Computed values

At the r2SCAN+U and HSE06 level, CoRh2TiO6 (R3) shows a max. polar LO freq. of 697 1/cm. At the r²SCAN level, β-Si3N4 (P63/m) shows a max. polar LO freq. of 1144 1/cm. At the r2SCAN+rVV10 and HSE06 level, C18H32MnN2O8P2 (P-1) shows a max. polar LO freq. of 3532 1/cm. According to r²SCAN, Ca4PdO6 (R-3c) has a max. polar LO freq. of 637 1/cm.